Ru2NiAl4 (R-3m); LAK; conventional cell volume (hexagonal axes): 301.1 Å³; number of formula units Z: 3; volume per atom: 14.34 Å³
Zr3TiO8 (P-43m); SCAN; unit cell volume (12 atoms): 130.7 Å³
CaReF6 (R-3m); hybrid DFT (HSE06); unit cell volume (hexagonal axes): 310.7 Å³; number of formula units Z: 3; volume per atom: 12.95 Å³
MgNiO2 (C2/m); r2SCAN+U; volume of the conventional unit cell (16 atoms): 147.2 Å³
Pd4Al3Ga (Im-3m); r2SCAN+rVV10; unit cell volume: 226.3 Å³; number of atoms in the cell: 16; volume per atom: 14.14 Å³
Ag5Al2 (I4/mmm); HSE03; unit cell volume (Z = 2): 235.7 Å³; volume per atom: 16.84 Å³
RuNi2Cu (P4/mmm); DFT (LDA); conventional cell volume: 44.23 Å³; number of formula units Z: 1
CaCdZn2Se4 (I-42m); r2SCAN+rVV10; cell volume: 426.2 Å³; number of formula units Z: 2
CrCu2ZnGa2 (P4/mmm); DFT (r2SCAN); cell volume V: 80.40 Å³; number of atoms in the cell: 6
In7P2As4Sb (R3m); DFT (r2SCAN); unit cell volume (hexagonal axes): 1202 Å³; number of formula units Z: 3
PdAu2In2Sb (P-4m2); DFT (LDA); unit cell volume (6 atoms): 129.8 Å³; volume per atom: 21.63 Å³
hcp In (P63/mmc); DFT (PBEsol); unit cell volume (2 atoms): 51.54 Å³
CsCl-type RuZr; DFT (r2SCAN); volume of the unit cell (Z = 1): 34.67 Å³
NbTa2C2 (R-3m); DFT (LDA); volume of the conventional unit cell (hexagonal axes): 184.6 Å³; number of atoms in the cell: 15; volume per atom: 12.31 Å³
Mg4Pt3AuAlGa (P1); hybrid DFT (HSE06); unit cell volume: 177.9 Å³; number of atoms in the cell: 10
SrHgCu2As2 (P-3m1); PET-OMat-S (machine-learned potential); unit cell volume (Z = 1): 123.0 Å³
Ge2SeS (P21/m); DFT (r2SCAN); unit cell volume: 185.3 Å³; number of formula units Z: 2; volume per atom: 23.16 Å³
Pd2IrNiGe2 (P-6m2); PET-OMat-S (machine-learned potential); cell volume (6 atoms): 86.95 Å³; volume per atom: 14.49 Å³
AgGaTe2 (C2/m); MACE-MPA-0 (machine-learned potential); unit cell volume: 203.0 Å³; number of atoms in the cell: 8
SrTa2O6 (Pnma); hybrid DFT (HSE06); volume of the conventional unit cell: 474.8 Å³; number of formula units Z: 4; volume per atom: 13.19 Å³
KHI2 (I4/mcm); r2SCAN-L; cell volume V (Z = 4): 547.9 Å³
TaB2 (R-3m); r2SCAN+rVV10; cell volume V (hexagonal axes, 9 atoms): 93.90 Å³
Sn2F3Br (Cmcm); DFT (r2SCAN); conventional cell volume (Z = 4): 518.2 Å³
TiSiO4 (C2); r2SCAN+rVV10; cell volume V (24 atoms): 393.1 Å³
Zr2PtNiSi4 (Pm); DFT (r2SCAN); conventional cell volume (Z = 1): 127.0 Å³
Bi6Zn2Te4Se2S5 (P-3m1); r2SCAN+rVV10; cell volume (Z = 1): 537.9 Å³
In2GaBSb4 (Pm); DFT (PBEsol); unit cell volume: 225.5 Å³; number of atoms in the cell: 8
Mo4TaN4 (I4/m); DFT (r2SCAN); unit cell volume: 195.1 Å³; number of atoms in the cell: 18
NbOs2Al (Fm-3m); DFT (PBEsol); conventional cell volume: 234.2 Å³; number of formula units Z: 4
LaHg2 (P6/mmm); DFT (r2SCAN); volume of the unit cell (3 atoms): 79.53 Å³; volume per atom: 26.51 Å³
Rb3CrBr6 (I4/mmm); LDA+U; volume of the conventional unit cell (20 atoms): 731.1 Å³
MgZn2O3 (I4/mmm); rigid-ion Morse (force field); unit cell volume: 110.5 Å³; number of atoms in the cell: 12